Within r2SCAN, MgSnP2O7 (P2_1/c, monoclinic) is found to have a G of 36.4 GPa, a Young's modulus of 88.2 GPa, a Poisson's ratio of 0.21, a theoretical density of 3.66 g/cm3, a modulus of hydrostatic compression of 49.3 GPa and an AU of 0.72.
Ca3Ir(CN)3 (P6_3/m, hexagonal) was studied in r2SCAN, where its G equals 24.4 GPa, its Young's modulus equals 65.9 GPa, its Poisson's ratio equals 0.35, its theoretical density equals 4.03 g/cm3, its modulus of hydrostatic compression equals 72.9 GPa and its AU equals 1.0.